Calculated properties

- system with formula SnHBr₂(CH₃): VASP (PBE-TS) lattice energy 69.0 kJ/mol, molar volume 94.4 cm³/mol
- PF₅ (P6₃/mmc): r2SCAN+D3 lattice energy 38.7 kJ/mol
- CBr2(CN)2: r2SCAN-D4 lattice energy 63.4 kJ/mol, molar volume 88.7 cm³/mol